Computed values

| Formula | Space group | Functional | Result |
|---|---|---|---|
| orthorhombic CoNi5 | Amm2 | r²SCAN | E above hull 36 meV atom⁻¹; E_coh 4.64 eV/atom; total density of states (TDOS) at E_F 1.29 per eV per atom; bare electronic specific heat coefficient γ 18.18 mJ/(mol K²); density ρ 9.25 g/cc |
| orthorhombic CuRuO4 | Pnc2 | r²SCAN | E above hull 35 meV atom⁻¹; E_coh 4.44 eV/atom; total density of states (TDOS) at E_F 0.19 per eV per atom; bare electronic specific heat coefficient γ 2.70 mJ/(mol K²); density ρ 6.34 g/cc |
| tetragonal Ra2OsO4 | I4/mmm | r²SCAN | E above hull 70 meV atom⁻¹; E_coh 5.29 eV/atom; total density of states (TDOS) at E_F 0.21 per eV per atom; bare electronic specific heat coefficient γ 3.50 mJ/(mol K²); density ρ 10.23 g/cc; formation enthalpy with spin-orbit coupling -2.097 eV/atom |
| rhombohedral Zr8C3ON3 | R-3m | r²SCAN | E above hull 86 meV atom⁻¹; E_coh 7.26 eV/atom; total density of states (TDOS) at E_F 0.48 per eV per atom; bare electronic specific heat coefficient γ 16.9 mJ/(mol K²); density ρ 6.86 g/cc |
| Hf4ZrZn | P4/mmm | r²SCAN | E above hull 49 meV atom⁻¹; E_coh 5.49 eV/atom; total density of states (TDOS) at E_F 1.10 per eV per atom; bare electronic specific heat coefficient γ 15.60 mJ/(mol K²); density ρ 11.39 g/cc; formation enthalpy with spin-orbit coupling -0.062 eV/atom |
| trigonal La4As2Cl3 | P-3m1 | r2SCAN+rVV10 | E above hull 4 meV atom⁻¹; E_coh 5.15 eV/atom; total density of states (TDOS) at E_F 0.47 per eV per atom; bare electronic specific heat coefficient γ 9.99 mJ/(mol K²); density ρ 5.24 g/cc |
| hexagonal YPt2Cu3 | P6/mmm | r²SCAN | E above hull 17 meV atom⁻¹; E_coh 5.12 eV/atom; total density of states (TDOS) at E_F 0.27 per eV per atom; bare electronic specific heat coefficient γ 3.78 mJ/(mol K²); density ρ 11.63 g/cc; formation enthalpy with spin-orbit coupling -0.573 eV/atom |
| monoclinic Na3TiV2Te6 | C2/m | r2SCAN+rVV10 | E above hull 0.0 meV atom⁻¹; E_coh 3.62 eV/atom; total density of states (TDOS) at E_F 0.18 per eV per atom; bare electronic specific heat coefficient γ 5.0 mJ/(mol K²); density ρ 5.20 g/cc; formation enthalpy with spin-orbit coupling -0.846 eV/atom |
| Nb6CoAs2 | P-62m | r²SCAN | E above hull 48 meV atom⁻¹; E_coh 5.87 eV/atom; total density of states (TDOS) at E_F 0.83 per eV per atom; bare electronic specific heat coefficient γ 17.55 mJ/(mol K²); density ρ 8.55 g/cc |
| tetragonal EuPdPtAl2 | P4/nmm | r²SCAN | E above hull 0.0 meV atom⁻¹; E_coh 4.83 eV/atom; total density of states (TDOS) at E_F 0.71 per eV per atom; bare electronic specific heat coefficient γ 8.35 mJ/(mol K²); density ρ 8.77 g/cc; formation enthalpy with spin-orbit coupling -0.998 eV/atom |
| triclinic Ag6ZnGa | P-1 | r²SCAN | E above hull 83 meV atom⁻¹; E_coh 2.63 eV/atom; total density of states (TDOS) at E_F 0.37 per eV per atom; bare electronic specific heat coefficient γ 6.88 mJ/(mol K²); density ρ 9.21 g/cc |
| rhombohedral LaPdCuAl | R3m | r²SCAN | E above hull 37 meV atom⁻¹; E_coh 4.49 eV/atom; total density of states (TDOS) at E_F 0.64 per eV per atom; bare electronic specific heat coefficient γ 6.00 mJ/(mol K²); density ρ 6.78 g/cc |
| CuNiTe | C2/m | r2SCAN+rVV10 | E above hull 76 meV atom⁻¹; E_coh 3.91 eV/atom; total density of states (TDOS) at E_F 0.59 per eV per atom; bare electronic specific heat coefficient γ 4.17 mJ/(mol K²); density ρ 7.90 g/cc; formation enthalpy with spin-orbit coupling -0.057 eV/atom |
| LaPd4Cu | P-6m2 | r²SCAN | E above hull 41 meV atom⁻¹; E_coh 4.60 eV/atom; total density of states (TDOS) at E_F 0.45 per eV per atom; bare electronic specific heat coefficient γ 6.36 mJ/(mol K²); density ρ 9.70 g/cc |
| monoclinic Ba3Ce2UN6 | C2/m | r²SCAN | E above hull 0.0 meV atom⁻¹; E_coh 5.35 eV/atom; total density of states (TDOS) at E_F 0.39 per eV per atom; bare electronic specific heat coefficient γ 11.2 mJ/(mol K²); density ρ 7.70 g/cc; formation enthalpy with spin-orbit coupling -1.344 eV/atom |
| tetragonal BaRh2B2 | I4/mmm | r²SCAN | E above hull 0.0 meV atom⁻¹; E_coh 5.64 eV/atom; total density of states (TDOS) at E_F 0.22 per eV per atom; bare electronic specific heat coefficient γ 2.60 mJ/(mol K²); density ρ 6.93 g/cc |
| Tl5Cd3Cl12 | P-62m | r2SCAN+rVV10 | E above hull 46 meV atom⁻¹; E_coh 2.85 eV/atom; total density of states (TDOS) at E_F 0.26 per eV per atom; bare electronic specific heat coefficient γ 12.0 mJ/(mol K²); density ρ 5.48 g/cc; formation enthalpy with spin-orbit coupling -1.231 eV/atom |
| monoclinic Ca3Pt4Ga2 | C2/m | r²SCAN | E above hull 64 meV atom⁻¹; E_coh 4.82 eV/atom; total density of states (TDOS) at E_F 0.40 per eV per atom; bare electronic specific heat coefficient γ 8.55 mJ/(mol K²); density ρ 9.16 g/cc; formation enthalpy with spin-orbit coupling -0.939 eV/atom |
| orthorhombic Sr2Rh2Cd | Immm | r²SCAN | E above hull 0.0 meV atom⁻¹; E_coh 3.44 eV/atom; total density of states (TDOS) at E_F 0.56 per eV per atom; bare electronic specific heat coefficient γ 6.60 mJ/(mol K²); density ρ 6.82 g/cc |
| YPd9In2 | P4/mmm | r²SCAN | E above hull 20 meV atom⁻¹; E_coh 4.43 eV/atom; total density of states (TDOS) at E_F 0.66 per eV per atom; bare electronic specific heat coefficient γ 18.8 mJ/(mol K²); density ρ 10.77 g/cc |
| YRhPdGe2 | P4/nmm | r²SCAN | E above hull 24 meV atom⁻¹; E_coh 5.16 eV/atom; total density of states (TDOS) at E_F 0.36 per eV per atom; bare electronic specific heat coefficient γ 4.30 mJ/(mol K²); density ρ 8.24 g/cc |
| monoclinic PdHCl5 | Cm | r2SCAN+rVV10 | E above hull 60 meV atom⁻¹; E_coh 2.43 eV/atom; total density of states (TDOS) at E_F 0.31 per eV per atom; bare electronic specific heat coefficient γ 5.18 mJ/(mol K²); density ρ 3.25 g/cc |
| Sc5HfIn3 | P63/mcm | r²SCAN | E above hull 17 meV atom⁻¹; E_coh 4.17 eV/atom; total density of states (TDOS) at E_F 0.69 per eV per atom; bare electronic specific heat coefficient γ 14.67 mJ/(mol K²); density ρ 6.07 g/cc; formation enthalpy with spin-orbit coupling -0.427 eV/atom |
| Zr8O3N | C2/m | r²SCAN | E above hull 56 meV atom⁻¹; E_coh 6.68 eV/atom; total density of states (TDOS) at E_F 0.27 per eV per atom; bare electronic specific heat coefficient γ 7.7 mJ/(mol K²); density ρ 6.77 g/cc |
| hexagonal Nb2SnB | P6_3/mmc | r²SCAN | E above hull 29 meV atom⁻¹; E_coh 6.06 eV/atom; total density of states (TDOS) at E_F 0.50 per eV per atom; bare electronic specific heat coefficient γ 4.76 mJ/(mol K²); density ρ 7.97 g/cc; formation enthalpy with spin-orbit coupling -0.482 eV/atom |
| Sc5Al3C4 | P4/mbm | r²SCAN | E above hull 0.0 meV atom⁻¹; E_coh 5.76 eV/atom; total density of states (TDOS) at E_F 0.28 per eV per atom; bare electronic specific heat coefficient γ 7.8 mJ/(mol K²); density ρ 3.36 g/cc |
| ZrTeS | R3m | r2SCAN+rVV10 | E above hull 15 meV atom⁻¹; E_coh 5.27 eV/atom; total density of states (TDOS) at E_F 0.06 per eV per atom; bare electronic specific heat coefficient γ 0.45 mJ/(mol K²); density ρ 5.05 g/cc; formation enthalpy with spin-orbit coupling -1.409 eV/atom |
| HfRhSn | P-62m | r²SCAN | E above hull 17 meV atom⁻¹; E_coh 5.78 eV/atom; total density of states (TDOS) at E_F 0.25 per eV per atom; bare electronic specific heat coefficient γ 1.74 mJ/(mol K²); density ρ 11.86 g/cc; formation enthalpy with spin-orbit coupling -0.755 eV/atom |
| rhombohedral HfZrCTe | R3m | r²SCAN | E above hull 75 meV atom⁻¹; E_coh 6.47 eV/atom; total density of states (TDOS) at E_F 0.16 per eV per atom; bare electronic specific heat coefficient γ 1.52 mJ/(mol K²); density ρ 9.51 g/cc; formation enthalpy with spin-orbit coupling -0.982 eV/atom |
| monoclinic Rh2IrZn | Cm | r²SCAN | E above hull 66 meV atom⁻¹; E_coh 5.03 eV/atom; total density of states (TDOS) at E_F 0.97 per eV per atom; bare electronic specific heat coefficient γ 9.16 mJ/(mol K²); density ρ 13.97 g/cc; formation enthalpy with spin-orbit coupling -0.171 eV/atom |
| tetragonal CaNiAgGe | P4/nmm | r²SCAN | E above hull 103 meV atom⁻¹; E_coh 3.73 eV/atom; total density of states (TDOS) at E_F 0.63 per eV per atom; bare electronic specific heat coefficient γ 5.92 mJ/(mol K²); density ρ 5.87 g/cc |
| orthorhombic Ca3Cu6As5 | Pmmn | r²SCAN | E above hull 8 meV atom⁻¹; E_coh 3.75 eV/atom; total density of states (TDOS) at E_F 0.28 per eV per atom; bare electronic specific heat coefficient γ 9.4 mJ/(mol K²); density ρ 5.95 g/cc |